1. AgCd in Pm-3m: r2SCAN D(E) averaged from about 0.2 eV below to about 0.2 eV above E_F 0.249 states/eV per atom, mean Fermi speed 15.64 10⁵ m/s
2. CuPd(110) deposited on TiO₂(110) (rutile structure): r2SCAN+rVV10 vertical distance across the interface 1.82 Å
3. BaCo2Si in Pmmn: PBEsol+DMFT largest local d moment surviving at long times in the paramagnet 0.686 Bohr magnetons, maximum instantaneous local moment of a d shell 1.484 Bohr magnetons, effective mass enhancement 2.247
4. Nd₅Co₁₉B₆ in P6/mmm, #191: r2SCAN N(E_F) 0.53 per eV per atom
5. Ta₆CrOsRu₄ in Immm, #71: r2SCAN heat of formation -0.3 eV atom⁻¹
6. Co₃Rh₃Pt₂ in Pmmm, #47: r2SCAN average volume of cobalt atoms by Bader partitioning 10.2 Å³, average volume of rhodium atoms by Bader partitioning 14.3 Å³, average volume of platinum atoms by Bader partitioning 16.8 Å³
7. Ta₂V₄W₅ in P-1, #2: r2SCAN width of the energy range where the principal components of Re ε differ in sign 0.00 eV, mean interband ε″ (800–2500 nm) 39
8. Mg₇Zr₂ in P-31m, #162: r2SCAN mean interband ε″ (800–2500 nm) 52